crystal  symmetry  method  PBEsol coefficient of linear thermal expansion (CLTE) at 300 K, averaged over the three axes [10⁻⁶/K]  mean linear CTE (300–1000 K, PBEsol) [10⁻⁶/K]  thermodynamic Gruneisen parameter γ$_{th}$ from PBEsol at T = 300 K
orthorhombic LaRhGeSi  No. 63  PBEsol, quasi-harmonic to first order  8.9  9.4  1.51